Calculated properties

DFT-LDA run on Ce1 Li4 Sn2 (R-3m) finished: total magnetic moment per formula unit = 0.00 μB
DFT (r2SCAN) run on Al2 Dy1 La1 O6 (Pmn21) (remark: 4f moments left out) finished: total magnetic moment per formula unit = 0.00 μB
DFT (r2SCAN) run on As2 Ra3 S8 (C2/c) finished: total magnetic moment = 0.00 μB per formula unit
DFT (r2SCAN) run on Ag1 Cd1 Cu1 Se4 Sn1 (I-4) finished: magnetic moment = 0.00 μB per formula unit
DFT (r2SCAN) run on B1 Co1 Ni2 (Cmcm) finished: net moment = 2.05 μB per formula unit
DFT (r2SCAN) run on Nb4SiC3 (P63/mmc) finished: magnetic moment = 0.00 μB/formula unit
DFT (PBEsol) run on Al2 Ga1 In3 Mn6 (Cm) (remark: another spin order may be lower) finished: magnetic moment = 15.25 μB per formula unit
r2SCAN+U run on Ag1 Fe2 O4 Rb1 (P6322) finished: total spin moment per formula unit = 0.00 μB
DFT (r2SCAN) run on AcWO4Cl (C2/m) finished: total spin moment = 0.00 μB/formula unit
DFT-LDA run on manganese(II) oxide (MnO) (P-62m) (remark: another spin order may be lower) finished: total spin moment per formula unit = 4.17 μB
DFT (r2SCAN) run on Pd2AgHg (I4/mmm) finished: net moment = 0.00 μB/formula unit
DFT (r2SCAN) run on O6 Os2 Sr1 (P-31m) finished: magnetic moment = 0.00 μB/formula unit
DFT (r2SCAN) run on NaTcSiO6 (F-43m) finished: total magnetic moment = 0.00 μB/formula unit
DFT (r2SCAN) run on Co1 Cr1 Ru2 (P4/mmm) finished: net moment = 0.41 μB per formula unit
DFT (r2SCAN) run on Cr2 Te4 V1 (C2/m) finished: magnetic moment = 9.00 μB/formula unit
r2SCAN+rVV10 run on Br6 In2 Pu1 Rb1 (P1) finished: total magnetic moment per formula unit = 0.00 μB
r2SCAN+rVV10 run on Bi24 Sb7 Te48 W1 (Cm) (remark: the magnetic order is undecided) finished: net moment = 3.00 μB per formula unit
DFT (r2SCAN) run on Cr1 Si4 V1 (C2/m) finished: total magnetic moment = 0.00 μB/formula unit
DFT (r2SCAN) run on Al1 Ba2 N3 Ni1 (P21/c) finished: magnetic moment per formula unit = 0.00 μB
r2SCAN+rVV10 run on Au1 Co1 P1 (F-43m) (remark: another spin order may be lower) finished: net moment = 1.56 μB per formula unit
PBEsol+SOC run on Mo2Ag2CoAl3 (P4mm) (remark: another spin order may be lower) finished: total magnetic moment = 2.08 μB/formula unit
DFT (r2SCAN) run on K2Nb4O11 (Cm) finished: net moment per formula unit = 0.00 μB
DFT (r2SCAN) run on Cu18 Na1 P18 Sr17 (P-3m1) finished: total magnetic moment = 0.00 μB per formula unit
DFT (r2SCAN) run on SrGdF5 (C2/c) finished: total spin moment = 0.00 μB per formula unit
hybrid DFT (HSE06) run on Cu1 Dy1 O2 (R-3m) (remark: 4f moments left out) finished: total spin moment = 0.00 μB/formula unit
DFT (r2SCAN) run on HgTi2O5 (Cmcm) finished: magnetic moment = 0.00 μB per formula unit
DFT (r2SCAN) run on Cd3 Ho2 Pt2 (Cmmm) (remark: 4f moments left out) finished: net magnetic moment = 0.00 μB per formula unit
r2SCAN+rVV10 run on Ba3 Na1 Sb1 Si1 (Pmn21) finished: total magnetic moment = 0.00 μB/formula unit
r2SCAN+rVV10 run on Pa1 S4 Tl3 (I-43m) finished: net moment per formula unit = 0.00 μB
DFT-LDA run on Co1 Fe1 Ni2 (P4/mmm) finished: magnetic moment = 5.50 μB/formula unit
DFT (r2SCAN) run on Mg1 Mn2 Ni4 Sn1 (P4/mmm) finished: magnetic moment per formula unit = 9.82 μB
DFT (PBE) run on O12 Ru1 Ta1 V4 (Cmmm) (remark: another spin order may be lower) finished: total magnetic moment = 2.99 μB per formula unit